Q: What does r2SCAN give for IrPt in I4_1/amd?
A: The N(E) within ~0.2 eV of EF is 1.093 states/eV per atom, the mean carrier speed at the Fermi energy is 4.613 10⁵ m/s, the polarization-averaged intraband plasma energy is 7.318 eV, the unscreened plasma energy in the basal plane is 8.092 eV, the Drude plasma frequency for light polarized along c is 5.449 eV and the orientationally averaged ρλ figure of merit is 5.626 10⁻¹⁶ Ω m².

Task: estimate the TM result for a (110) film of Mg2AuAg (about 9 Å thick, with Cu for the outermost Ag) (remark: doubtful).
Answer: N(E) within ~0.2 eV of EF 0.361 states/eV per atom